Simulation summary

1. Ti2Ge3Si (space group C2221), dilute V solute: r2SCAN (remark: it replaces Ti) ΔH_sol at saturation 0.39 eV, volume change ΔV -4.4 Å³ per solute atom